Simulation summary

Crystal  Space group  System  Method  Remark  Result
Ga2TeS2  I41md, tetragonal  interstitial S  r2SCAN+rVV10 with HSE06 band edges  -  structural relaxation energy after a defect of charge -2 captures a hole 0.34 eV; mean phonon energy of the q → q + 1 hole-capture transition with q = -2 22 meV; Huang–Rhys factor (lower bound) for hole capture in the -2 charge state 15.1; classical barrier for nonradiative hole capture in charge state -2 2.99 eV; vertical emission energy for radiative hole capture by the -2 state 2.00 eV
Li2B6O9F2  Cc, monoclinic  interstitial B  r2SCAN with HSE06 band edges  further charges may be stable  structural relaxation energy after a defect of charge 0 captures a hole 2.82 eV; mean phonon energy of the q → q + 1 hole-capture transition with q = 0 89 meV; classical barrier for nonradiative hole capture in charge state 0 0.79 eV; vertical emission energy for radiative hole capture by the 0 state 2.98 eV; emission bandwidth at room temperature for hole capture by a center of charge 0 1.22 eV
As2TeSe2  C2/m, monoclinic  Mn incorporated on the As sublattice, 4i position, fractional coordinates 0.3, 0, 0.86  r2SCAN+rVV10 with HSE06 band edges  The perfect crystal gains by a distortion that a defect or a carrier set off in another calculation, so it is probably unstable at 0 K, and these numbers are for the undistorted form  relaxation energy E_rel (electron capture, initial charge 0) 0.27 eV; average phonon energy ⟨ħω⟩ for electron trapping at a defect of charge 0 16 meV; Huang–Rhys factor (lower bound) for electron capture in the 0 charge state 17.2